DFT results

CaSnSe2F in P4/nmm / r²SCAN+rVV10 / layer strain when freed: -0.3 % / layer spacing in the crystal: 14.80 Å / shortest contact between layers: 3.76 Å
C2 P1 Si1 Zr4 in P-6m2, #187 / r²SCAN / elastic constant (C11): 295 GPa / elastic constant (C12): 85.4 GPa / elastic constant (C13): 107 GPa / elastic constant (C33): 314 GPa / elastic constant (C44): 130 GPa
Ta2CO in P-3m1 / r²SCAN / resistivity at 300 K: 68 μΩ cm
amorphous Si57Sr22Zr15Al6 oxide / r²SCAN+rVV10 (remark: a learned potential made the glass) / density: 3.335 g/cm³ / Young's modulus: 66.028 GPa / mean coordination of the cations: 4.876 / mean bond length: 2.018 Å / formation energy: -3.186 eV/atom
HfZr3O8 in P-1 / r²SCAN / static dielectric constant: 19
Cd1 Cu2 Se4 Si1 in Pmn21, #31, +3% uniaxial deformation along [010], cell otherwise fixed / PBEsol (remark: without LO-TO splitting) / highest zone-center phonon: 391 cm-1
Ag1 Au1 Pd6 in P4/mmm, #123, substitutional Cu impurity at the Pd site (Cu(Pd)) (next to 4 Ag and 8 Pd), 1 out of 24 / r²SCAN / lattice constant a: 3.937 Å / lattice constant c: 7.944 Å / mean distance from the doped site to its 12 nearest neighbours: 2.759 Å / change in volume per atom: -0.585 %
Pm-3m NdZn(110) on P-62m SrAs(10-10) / r²SCAN+rVV10 with HSE06 band edges (remark: this method failed a lab check: a barrier's change between two metals on one substrate; 4f levels left out) / electron barrier: -0.01 eV / hole barrier: 0.58 eV
Au5 Cu2 Pt1 in Pbam, #55 / r²SCAN / permittivity at 633 nm (ε1): -10 / permittivity at 633 nm (ε2): 14
Ga1 Pa2 Tc1 in Fm-3m, #225 / r²SCAN / density: 12.53 g/cm³ / energy above competing phases: 322 meV/atom / cohesive energy: 5.52 eV/atom / states at Fermi level: 1.47 per eV per atom
N-doped TiC(111)/4H-SiC(0001) interface (N on C site), at a coverage of 3.05 × 10¹⁴ atoms cm⁻² / HSE06 (remark: a lone dopant may differ; an idealized interface; the same calculation in r2SCAN failed its lab check on Si and Ge) / shift of the electron barrier (doped less clean): 0.02 eV
Ca1 Mg14 Ni1 O16 in Pmmm, #47 / r²SCAN+U / field gradient Vzz (Ca): -4.27 ×10²¹ V/m² / field gradient's asymmetry (Ca): 0.16 / quadrupole coupling size (Ca): 4.21 MHz / highest NQR line (Ca): 0.900 MHz / field gradient Vzz (Ni): -6.27 ×10²¹ V/m² / field gradient's asymmetry (Ni): 0.09
Ge1 S2 Sr2 Te2 in P21/m, #11 / HSE06 with spin–orbit coupling / undoped Seebeck coefficient (600 K): -238 μV/K / undoped Seebeck coefficient (900 K): -213 μV/K
C2 Lu1 Na1 O6 in C2/c, #15 / r²SCAN / electron mass (at 5° from [101]): 1.1 m_e / electron mass (along b): 1.1 m_e / electron mass (at 10° from [10−1]): 2.5 m_e
Ca1 O8 Ti1 V2 in P21/m, #11 / r²SCAN / density: 3.45 g/cm³ / energy above competing phases: 38 meV/atom / cohesive energy: 6.14 eV/atom
Cd1 Cl6 In1 Sc1 in P312, #149 / r²SCAN / r2SCAN gap without the coupling: 2.57 eV
YC in Cmcm, on the lattice of YB / HSE03 / lowest optical phonon at the zone centre (negative if imaginary): -620.7 cm⁻¹
Al2 Cr1 O5 in C2/c, #15 / r²SCAN+U / site moments (Cr): 1.76 μB
Cu1 Nb2 Zn5 in P4/mmm, #123 / linear response in r²SCAN / electron-phonon coupling λ: 0.35
epsilon-Yb2S3 / r²SCAN / unscreened plasma energy of free electrons: 0.63 eV / lowest plasmon: 18.04 eV / sunlight absorbed by an opaque piece: 79 % / daylight through a 10 nm film: 86 % / mean interband ε2 from 800 to 2500 nm: 9.3
B2 Nb1 in P6/mmm, #191, at the lattice parameters of WB2 / PBEsol / bulk modulus: 361 GPa
Cd3HgSe4 in Pmc21, (010) surface, 14.9 Å film / r²SCAN / surface ionization energy: 5.9 eV
Ti2Pd9Bi in P4/mmm / r²SCAN / absorption of a small sphere in water (400 to 700 nm): 9.1 μm²/μm³ / absorption of a small sphere in water (700 to 1350 nm): 2.9 μm²/μm³
Ge5 Ru3 Y2 in Ibam, #72, hole carriers / r²SCAN with spin–orbit coupling (remark: The undoped crystal's own electrons and holes change the coefficient by 10 μV/K or more up to 10²⁰ per cm³ at 300 K, up to 10²¹ at 600 K and up to 10²¹ at 900 K, and the second set's often at heavier doping and lower temperature too. Those values hang on the overlap, and on giving electrons and holes the same relaxation time. HSE06 gives these bands no gap) / highest power factor over relaxation time (300 K): 7.2 ×10¹⁰ W/(m K² s) / highest power factor over relaxation time (600 K): 4.9 ×10¹⁰ W/(m K² s) / highest power factor over relaxation time (900 K): 2.3 ×10¹⁰ W/(m K² s)
TiCr6Ge6 in P6/mmm / PET-OMat-S (machine-learned potential) / shear modulus (Hill average): 99.09 GPa / Young's modulus (Hill average): 247.2 GPa / elastic constant C11: 282.6 GPa / elastic constant C12: 103.8 GPa / elastic constant C13: 89.60 GPa / elastic constant C33: 340.2 GPa
Mg4 Pt6 Rh1 Si6 in Im-3m, #229 / r²SCAN / density: 9.96 g/cm³ / energy above competing phases: 1 meV/atom / cohesive energy: 5.20 eV/atom / states at Fermi level: 0.17 per eV per atom
Fe4 Pt1 in I4/m, #87 / r²SCAN / magnetisation: 2.20 T / spin polarisation at Fermi level: -55 %
Pd4 Sb1 Sn1 in C2/m, #12 / r²SCAN / electrons per atom (filled shells, Pd 4d): 9.4 / band centre from the Fermi level (filled shells, Pd 4d): -3.03 eV / electrons per atom (filled shells, Sn 5s): 1.4 / band centre from the Fermi level (filled shells, Sn 5s): -7.77 eV / electrons per atom (filled shells, Sn 5p): 2.5 / band centre from the Fermi level (filled shells, Sn 5p): -3.73 eV
Ir0.75Ni0.25Ge in Pnma, #62, substitutionally disordered alloy / r²SCAN / formation energy: -0.3 eV/atom
TlAl(CO3)2 in R-3 / r²SCAN shifted to the HSE06 gap / onset of direct absorption at 1 per μm: 5.54 eV / calculated onset above band gap: 0.18 eV / onset of direct absorption at 10 per μm: 5.57 eV / direct absorption at 589 nm: 0.00 per μm / efficiency of an ideal solar cell 0.5 μm thick by direct absorption: 0.0 %
Li6 S2 Se1 in I4/mmm, #139, -1.5% (001) biaxial strain / PET-OMAD-S+D3(BJ) (machine-learned potential) / volume: 15 Å³/atom
Ba3 Mo1 O6 in C2/m, #12, (11-1) face, O-terminated, with Ba beneath, from the bulk band edges / r²SCAN / surface ionization energy: 4.0 eV